DFT results

Formula & Space group & Case & Theory & Result \\
\hline
CdMgTe$_{2}$ & Pm & T/K = 300 & r²SCAN+rVV10 & median speed of heat-carrying phonons along the lowest-κ direction 0.81 km/s; median heat-carrier lifetime in the least thermally conductive direction 55 ps \\
Ir$_{3}$Sn$_{7}$ & Im$\bar{3}$m & T/K = 600 & r2SCAN & median mean free path of heat-carrying phonons 21 nm; median v$_{g}$ of heat-carrying phonons 2.3 km/s; median phonon lifetime (heat-carrying modes) 6.4 ps \\
BaNi$_{2}$Sn$_{2}$ & P4/nmm & - & r2SCAN & (ρλ)_max (worst transport axis) 34.0 ×10⁻¹⁶ Ω m² \\
InMnO$_{3}$ & P$\bar{1}$ & - & HSE06 & theoretical electronic band gap 3.11 eV \\